With SevenNet-l3i5 (machine-learned potential), we obtain for NbRe3 [#65] a unit-cell volume (8 atoms) of 125.2 Å³.
Calculations on Ni3In [I4/mmm] with DFT-PBEsol yield a conventional cell volume (Z = 2) of 99.72 Å³.
Calculations on 1T-SnSSe with r²SCAN+D3(BJ) yield a cell volume (Z = 1) of 73.60 Å³ and a volume per atom of 24.53 Å³.
With DFT-PBEsol, we obtain for Sm2ZnSi [P4/mmm] a volume of the unit cell (Z = 1) of 91.30 Å³.
Calculations on YbIr2 [Fd-3m] with DFT-PBE yield a conventional cell volume (24 atoms) of 430.6 Å³ and a volume per atom of 17.94 Å³.
Calculations on KCuMn2S3 [#69] with DFT-PBE yield a cell volume (Z = 8) of 1236 Å³ and a volume per atom of 22.08 Å³.
With DFT (r2SCAN), we obtain for CaY4Ni2Bi [#140] a unit cell volume of 807.0 Å³ and a number of atoms in the cell of 32.
With PET-MAD-S 1.6 (machine-learned potential), we obtain for Be2CuGaS4 [#121] a unit cell volume of 263.2 Å³ and a number of atoms in the cell of 16.
Calculations on α-SnO [P4/nmm] with HSE06+D3 yield a cell volume V (Z = 2) of 65.72 Å³.
With DFT (r2SCAN), we obtain for TaNb4Te4 [#2] a unit cell volume (Z = 2) of 414.2 Å³.
Calculations on HfTaTeSSe2 [#12] with r²SCAN+D3(BJ) yield a unit-cell volume of 588.9 Å³ and a number of formula units Z of 4.
Calculations on Nb4ZnSnC2 [#187] with HSEsol yield a unit-cell volume (8 atoms) of 118.2 Å³ and a volume per atom of 14.78 Å³.